Simulation summary

PBEsol gives TiIr (Pmma) a cell volume V of 174.9 Å³ and a number of atoms in the cell of 12.
r²SCAN predicts that GeMn2Tm (Cmcm) has a volume of the conventional unit cell (16 atoms) of 290.7 Å³.